* monoclinic SrCuInS3 (P2_1/m, No. 11), Sn_In, growth conditions giving the lowest defect formation energy: r2SCAN with HSE06 band edges formation energy (charge +1, Fermi level at VBM) -0.34 eV, formation energy (charge 0, Fermi level at VBM) 0.52 eV, formation energy (charge -1, Fermi level at VBM) 1.40 eV
* B3 beryllium selenide, F_Se, growth conditions giving the lowest defect formation energy: r2SCAN with HSE06 band edges formation energy (charge +1, Fermi level at VBM) 0.38 eV, formation energy (charge -1, Fermi level at VBM) 6.11 eV, formation energy (charge -2, Fermi level at VBM) 10.14 eV
* B1 strontium selenide, Na_Sr, growth conditions giving the lowest defect formation energy: r2SCAN+rVV10 with HSE06 band edges (remark: further charges may be stable) formation energy (charge +1, Fermi level at VBM) 1.60 eV, formation energy (charge 0, Fermi level at VBM) 1.00 eV, formation energy (charge -1, Fermi level at VBM) 1.39 eV
* monoclinic Zr3O3N2 (Cm, No. 8), V_Zr, Wyckoff position 2a at (0, 0, 0), chemical potentials most favourable to the defect: r2SCAN with HSE06 band edges formation energy (charge +2, Fermi level at VBM) 5.07 eV, formation energy (charge +1, Fermi level at VBM) 5.93 eV, formation energy (charge -1, Fermi level at VBM) 10.32 eV, formation energy (charge -3, Fermi level at VBM) 13.15 eV, formation energy (charge -4, Fermi level at VBM) 14.54 eV
* β-magnesium molybdate, Mo_i, growth conditions giving the lowest defect formation energy: r2SCAN with HSE06 band edges formation energy (charge +6, Fermi level at VBM) -6.34 eV, formation energy (charge +5, Fermi level at VBM) -6.45 eV, formation energy (charge +4, Fermi level at VBM) -5.72 eV, formation energy (charge +2, Fermi level at VBM) -2.08 eV, formation energy (charge +1, Fermi level at VBM) 1.10 eV
* orthorhombic Ca2Si (Pnma), P on Si's site, in the growth that favours it most: r2SCAN with HSE06 band edges (remark: further charges may be stable) formation energy (charge +1, Fermi level at VBM) -0.30 eV, formation energy (charge 0, Fermi level at VBM) 0.40 eV
* olivine-type Mg2SiSe4, F_Se, Wyckoff 4c, x = 0.41, y = 0.25, z = 0.26, in the chemical potential limit that most favors the defect: r2SCAN with HSE06 band edges formation energy (charge +1, Fermi level at VBM) -0.12 eV, formation energy (charge 0, Fermi level at VBM) 2.12 eV, formation energy (charge -1, Fermi level at VBM) 3.86 eV
* tetragonal CuInSiS4 (I-4, No. 82), V_In, growth conditions giving the lowest defect formation energy: r2SCAN with HSE06 band edges (remark: further charges may be stable) formation energy (charge +1, Fermi level at VBM) 2.19 eV, formation energy (charge -1, Fermi level at VBM) 3.94 eV, formation energy (charge -2, Fermi level at VBM) 5.03 eV, formation energy (charge -3, Fermi level at VBM) 6.58 eV
* orthorhombic Ag2SnTe2Se (Cmc2_1, No. 36), H_i, growth conditions giving the lowest defect formation energy: r2SCAN+rVV10 with HSE06 band edges (remark: further charges may be stable) formation energy (charge +1, Fermi level at VBM) 1.05 eV, formation energy (charge 0, Fermi level at VBM) 1.58 eV, formation energy (charge -1, Fermi level at VBM) 2.10 eV
* orthorhombic Ag2SnSe3 (Imm2, No. 44), Sb_Sn, growth conditions giving the lowest defect formation energy: r2SCAN+rVV10 with HSE06 band edges formation energy (charge +1, Fermi level at VBM) 0.47 eV, formation energy (charge 0, Fermi level at VBM) 0.53 eV, formation energy (charge -1, Fermi level at VBM) 0.89 eV
* chalcopyrite magnesium germanium arsenide, V_Ge, growth conditions giving the lowest defect formation energy: r2SCAN with HSE06 band edges (remark: further charges may be stable) formation energy (charge +2, Fermi level at VBM) 1.50 eV, formation energy (charge +1, Fermi level at VBM) 1.70 eV, formation energy (charge 0, Fermi level at VBM) 1.92 eV, formation energy (charge -1, Fermi level at VBM) 3.35 eV, formation energy (charge -2, Fermi level at VBM) 4.51 eV, formation energy (charge -3, Fermi level at VBM) 6.28 eV
* RbKS (Pnma), K on Rb's site, in the growth that favours it most: r2SCAN+rVV10 with HSE06 band edges formation energy (charge 0, Fermi level at VBM) 0.02 eV
* spinel Y2MgS4 (Fd-3m, No. 227), Y_i, growth conditions giving the lowest defect formation energy: r2SCAN with HSE06 band edges (remark: further charges may be stable) formation energy (charge +3, Fermi level at VBM) -5.79 eV, formation energy (charge +2, Fermi level at VBM) -3.66 eV, formation energy (charge +1, Fermi level at VBM) -1.19 eV
* monoclinic Cu2MgSiSeS3 (Cm, No. 8), Al_Si, growth conditions giving the lowest defect formation energy: r2SCAN with HSE06 band edges formation energy (charge 0, Fermi level at VBM) 1.14 eV, formation energy (charge -1, Fermi level at VBM) 1.31 eV
* tetragonal Cu2AlBSe4 (I-4, No. 82), Cu_Al, growth conditions giving the lowest defect formation energy: r2SCAN with HSE06 band edges formation energy (charge -2, Fermi level at VBM) 2.21 eV, formation energy (charge -3, Fermi level at VBM) 5.43 eV, formation energy (charge -4, Fermi level at VBM) 8.07 eV
* orthorhombic Mg8B5N10I (Imma, No. 74), Be_B, Wyckoff site 8h, x = 0, y = 0.11, z = 0.1, growth conditions giving the lowest defect formation energy: r2SCAN with HSE06 band edges (remark: further charges may be stable) formation energy (charge 0, Fermi level at VBM) 2.62 eV, formation energy (charge -1, Fermi level at VBM) 4.11 eV
* orthorhombic Sr2ZnP2 (Cmc2_1, No. 36), Cr_Zn, growth conditions giving the lowest defect formation energy: r2SCAN+rVV10 with HSE06 band edges formation energy (charge +3, Fermi level at VBM) 0.47 eV, formation energy (charge +2, Fermi level at VBM) 0.01 eV, formation energy (charge +1, Fermi level at VBM) 0.09 eV, formation energy (charge 0, Fermi level at VBM) 0.47 eV, formation energy (charge -1, Fermi level at VBM) 1.22 eV
* monoclinic SrHg2O2Cl2 (P2_1/c, No. 14), V_Cl, defect on 4e at 0.46, 0.6, 0.11, at the chemical potentials of the phases the host would decompose to: r2SCAN with HSE06 band edges formation energy (charge +1, Fermi level at VBM) -1.51 eV, formation energy (charge -1, Fermi level at VBM) 4.12 eV
* monoclinic LaBiO4 (C2/c, No. 15), Fe_Bi, chemical potential limit: equilibrium with host decomposition phases: r2SCAN with HSE06 band edges (remark: further charges may be stable) formation energy (charge -3, Fermi level at VBM) 8.42 eV
* monoclinic Cu2ZnSiSe2S2 (C2, No. 5), H_i, growth conditions giving the lowest defect formation energy: r2SCAN with HSE06 band edges formation energy (charge +1, Fermi level at VBM) 1.10 eV, formation energy (charge -1, Fermi level at VBM) 2.88 eV
* zinc-blende Ge0.5Si0.5 (F-43m, No. 216), Na_Ge, growth conditions giving the lowest defect formation energy: r2SCAN with HSE06 band edges (remark: further charges may be stable) formation energy (charge 0, Fermi level at VBM) 4.90 eV, formation energy (charge -1, Fermi level at VBM) 4.93 eV, formation energy (charge -2, Fermi level at VBM) 5.67 eV, formation energy (charge -3, Fermi level at VBM) 6.84 eV
* orthorhombic BiInS3 (Pnma, No. 62), F_S, Wyckoff 4c, x = 0.5, y = 0.25, z = 0.12, in the chemical potential limit that most favors the defect: r2SCAN+rVV10 with HSE06 band edges formation energy (charge +1, Fermi level at VBM) -1.25 eV, formation energy (charge 0, Fermi level at VBM) 0.92 eV
* CdSb-type zinc monoarsenide, O_As, growth conditions giving the lowest defect formation energy: r2SCAN with HSE06 band edges formation energy (charge +1, Fermi level at VBM) 2.12 eV, formation energy (charge -1, Fermi level at VBM) 2.66 eV
* monoclinic La2GaN3 (C2/c, No. 15), V_Ga, chemical potential limit: equilibrium with host decomposition phases: r2SCAN with HSE06 band edges (remark: further charges may be stable) formation energy (charge -3, Fermi level at VBM) 7.67 eV